Calculated properties

Calculations on trigonal UGaRbCl₆ in P-31c with r²SCAN+U yield a ΔE_hull of 121 meV atom⁻¹ and a calculated density of 3.11 g cm⁻³.
Calculations on Na5TlSn3 in P21/c with r²SCAN yield a ΔE_hull of 0.0 meV atom⁻¹, a cohesive energy of the solid of 2.17 eV/atom, a calculated density of 4.12 g cm⁻³ and a formation enthalpy with spin-orbit coupling of -0.261 eV/atom.
With r²SCAN+U, we obtain for Sr2AlWO6 in I4/mmm a ΔE_hull of 15 meV atom⁻¹ and a calculated density of 6.84 g cm⁻³.
With r²SCAN+rVV10, we obtain for triclinic C₈H₈NO₉Pr in P-1 (remark: 4f levels left out) a ΔE_hull of 119 meV atom⁻¹ and a calculated density of 2.63 g cm⁻³.